Calculated properties

| formula | symmetry | method | result |
|---|---|---|---|
| orthorhombic Al$_2$CO (aluminium monoxycarbide) | Pmc2$_1$, orthorhombic | r2SCAN | net magnetization 0.00 Bohr magnetons per atom |
| tetragonal VAuGa$_2$ | P4/mmm, tetragonal | r2SCAN | volume per atom 15.4 Å³/atom |